Crystal  Symmetry  Functional  Result
Li4CuNBrCl  Imm2, orthorhombic  r2SCAN  cell volume V 262.2 Å³; number of formula units Z 2
MoSTe  P63mc, hexagonal  optB88-vdW  cell volume V 132.7 Å³; number of atoms in the cell 6
Ga4P3As  P-4m2, tetragonal  PBE  cell volume V 175.5 Å³; number of formula units Z 1
MgAuAs  P4/nmm, tetragonal  r2SCAN  cell volume V 115.0 Å³; number of formula units Z 2